r2SCAN predicts that tetragonal Ag$_2$GaBTe$_4$ (#82) has a κ$_{ph}$,a (300 K, r2SCAN BTE) of 1.24 W m-1 K-1, a κ$_{ph}$(300 K) parallel to b from the Peierls–Boltzmann equation at the r²SCAN level of 1.24 W m-1 K-1, a r2SCAN BTE lattice thermal conductivity along c at 300 K of 1.11 W m-1 K-1, a mean free path above which phonons carry half of the heat at 300 K (Boltzmann transport, r²SCAN) of 34.3 nm, a direction-averaged phonon thermal conductivity of the isotopically pure crystal at 300 K from the Boltzmann transport equation with r2SCAN of 1.21 W m-1 K-1 and a τ$_{4ph}$⁻¹/τ$_{tot}$⁻¹ for heat-carrying modes (r2SCAN-BTE, T = 300 K) of 20.0 %. r2SCAN+U+rVV10 predicts that hexagonal K$_3$Mo$_2$Br$_9$ (#176) has an energy separation to the next valence band of the same spin of 0.00 eV. r2SCAN+rVV10 gives monoclinic Pb$_3$SnI$_2$Br$_6$ (#12) an E_above_hull of 62 meV per atom, an E$_{coh}$ of 2.91 eV per atom, a density of 5.37 g/cc and a heat of formation with spin-orbit effects included of -0.791 eV per atom. PBEsol gives Ta6Bi2P (P-62m) a volume per atom of 18.4 A^3/atom. PET-OMat-S (machine-learned potential) predicts that tetragonal NbCu$_2$Co (#123) (remark: without LO-TO splitting) has a maximum zone-center phonon frequency (no LO-TO splitting) of 231 1/cm. r2SCAN+U+rVV10 gives monoclinic W$_2$O$_3$I$_4$ (#10) a net spin moment of 0.00 Bohr magnetons per atom. r2SCAN+D3(BJ) predicts that 1T-TiTe2 (P-3m1) (+4.5% shear strain between [1-100] and [11-20]) has a lowest zone-centre optic mode frequency (negative when imaginary) of 102.5 1/cm. r2SCAN+rVV10 predicts that LiBa2AsO (P21/m) has a magnitude of e²qQ/h at the As site of 26.7 MHz, a highest NQR transition frequency for As of 14.8 MHz, an O-site V$_{zz}$ of -2.04 ×10²¹ V/m², an EFG asymmetry parameter η at the O site of 0.30, a magnitude of e²qQ/h at the O site of 1.26 MHz and a highest NQR transition frequency for O of 0.373 MHz. r2SCAN predicts that K2NiF4-type potassium tetrafluorocobaltate(II) has a theoretical band gap of 1.84 eV. r2SCAN+U predicts that CePO4 (P6222) has a stiffness matrix element C$_{11}$ of 162 GPa, a stiffness matrix element C$_{12}$ of 61.3 GPa, a stiffness matrix element C$_{13}$ of 60.3 GPa, a stiffness matrix element C$_{33}$ of 228 GPa and a stiffness matrix element C$_{44}$ of 38.0 GPa. r2SCAN gives orthorhombic Hf$_5$ZrCo$_6$ (#71) a Fermi-level DOS including spin-orbit effects of 0.39 per eV per atom and a cohesive energy with SOC of 5.69 eV per atom. rVV10 gives rhombohedral SbN$_9$ (#148) (pressure: 4 GPa) a volume per atom of 12.7 A^3/atom. r2SCAN+U gives Mg14ZnNiO16 (P4/mmm) a Zn-site V$_{zz}$ of -0.35 ×10²¹ V/m², an EFG asymmetry parameter η at the Zn site of 0.00, a magnitude of e²qQ/h at the Zn site of 1.03 MHz, a highest NQR transition frequency for Zn of 0.309 MHz, a Ni-site V$_{zz}$ of 0.29 ×10²¹ V/m² and an EFG asymmetry parameter η at the Ni site of 0.00. r2SCAN predicts that Ir2GaAl (P4/mmm) has a Ga-site V$_{zz}$ of -0.66 ×10²¹ V/m², an EFG asymmetry parameter η at the Ga site of 0.00, a magnitude of e²qQ/h at the Ga site of 2.71 MHz, a highest NQR transition frequency for Ga of 1.36 MHz, an Al-site V$_{zz}$ of 0.24 ×10²¹ V/m² and an EFG asymmetry parameter η at the Al site of 0.00. r2SCAN predicts that orthorhombic La$_5$YGa$_6$ (#65) has a DOS at the Fermi level of 0.43 per eV per atom. r2SCAN gives trigonal EuIr$_2$P$_2$ (#154) a B/G of 2.74, a v$_l$ of 4.52 km s⁻¹, a transverse speed of sound of 2.24 km s⁻¹, an average sound velocity of 2.51 km s⁻¹, a θ$_{Debye}$ of 284 K and a κ$_L$,min of 0.72 W m-1 K-1. r2SCAN + spin-orbit coupling predicts that HfTi2Ni4As4 (Pm) (remark: The undoped crystal's own electrons and holes change the coefficient by 10 μV/K or more up to 10²⁰ per cm³ at 300 K, up to 10²¹ at 600 K and up to 10²¹ at 900 K, and the second set's often at heavier doping and lower temperature too. Those values, of which some even have their sign reversed, hang on the overlap, and on giving electrons and holes the same relaxation time. r2SCAN can close a real gap. HSE06 gives these bands no gap) has a thermopower S at 300 K (undoped, direction of third-highest electrical conductivity) of -37 uV/K, a thermopower S at 600 K (undoped, direction of third-highest electrical conductivity) of -47 uV/K and a thermopower S at 900 K (undoped, direction of third-highest electrical conductivity) of -50 uV/K. SOGGA gives monoclinic Cu$_2$InGa$_4$ (#12) ((100) biaxial strain, ε = -3%) (remark: doubtful) an energy difference ΔE with respect to the unstrained lattice of 11.62 meV per atom. HSE06 predicts that CaIrF6 (R-3) has a largest absolute integrated magnetization in any Ir atomic sphere of 0.55 Bohr magnetons. r2SCAN predicts that tetragonal Na$_5$Nd$_4$Ge$_4$O$_{16}$F (#82) (remark: signs depend on the cell's orientation) has an electronic contribution to the Pockels coefficient r$_{63}$ of -0.01 pm/V, an electronic contribution to the Pockels coefficient r$_{41}$ of -0.01 pm/V, an electronic contribution to the Pockels coefficient r$_{13}$ of 0.13 pm/V and an electronic contribution to the Pockels coefficient r$_{51}$ of 0.12 pm/V. r2SCAN+U gives NaFePO4 (Pnma) a root-mean-square displacement of Na along one axis at 298 K of 0.113 Å, a root-mean-square displacement of Fe along one axis at 298 K of 0.093 Å, a root-mean-square displacement of P along one axis at 298 K of 0.069 Å and a root-mean-square displacement of O along one axis at 298 K of 0.096 Å. r2SCAN+rVV10 shifted to the HSE06 gap gives C15H8Cl4N2O (P-1) a direct absorption onset at α = 1 μm⁻¹ of 3.34 eV, a theoretical offset of the absorption onset above the band gap of 0.04 eV, a direct absorption onset at α = 10 μm⁻¹ of 3.49 eV, an α$_{direct}$ at λ = 589 nm of 0.00 per μm and a theoretical maximum power conversion efficiency of a 0.5 μm thick solar cell from direct absorption of 2.0 %. r2SCAN gives tetragonal Ti$_4$RuZn (#123) a volume per atom of 15.7 A^3/atom. r2SCAN gives the (101) face of tetragonal LaY(AsO$_4$)$_2$ (#82) (terminated by Y over O and, on the other side, terminated by La over O) an average surface formation energy of 1.06 J/m2, an occupied surface-state level above the bulk VBM of 0.37 eV, an E$_{CBM}$ − E$_{SS}$ (lowest unoccupied surface state) of 0.27 eV and an average tensile surface stress (τ$_{11}$ + τ$_{22}$)/2 of 1.0 N/m.